First-principles data

RbCeHgO3 (Cmmm, orthorhombic)
functional: r²SCAN
unit cell volume: 541.4 Å³
number of formula units Z: 4